First-principles data

DFT-r2SCAN run on YZrNi2P2 [P63/mmc] finished: electric field gradient V_zz at Ni = 1.98 ×10²¹ V/m², η_Q(Ni) = 0.00, unsigned quadrupole coupling constant (QCC) of Ni = 7.77 MHz, highest NQR transition frequency for Ni = 3.89 MHz, electric field gradient V_zz at P = -0.79 ×10²¹ V/m², η_Q(P) = 0.00
r2SCAN+rVV10 run on amorphous Te61Sb32Si7 (remark: a learned potential made the glass) finished: average Born dynamical charge of antimony = 3.36 e, average Born dynamical charge of silicon = 2.17 e, average Born dynamical charge of tellurium = -2.01 e
r2SCAN+SOC run on La3Rh2Ag2Ge4 [Immm], Pt atom occupying an Ag lattice site (Pt_Ag), 1/6 substitution finished: density of states within about 0.4 eV of the Fermi energy = 0.581 states/eV per atom
r2SCAN+U run on RbTlNpBr6 [P-31c] finished: mean Bader charge on rubidium atoms = 0.87 e, mean Bader charge on thallium atoms = 0.75 e, mean Bader charge on neptunium atoms = 2.18 e, mean Bader charge on bromine atoms = -0.63 e